## cubic TaFe4Cu [F-43m, #216]
DFT-r2SCAN results
lightness (L*): 82
colour parameter a*: -3
b* value: 8
chroma (C*_ab): 9

## L12 Cu3Zn
DFT-r2SCAN results
lightness (L*): 89
colour parameter a*: 1
b* value: 20
chroma (C*_ab): 20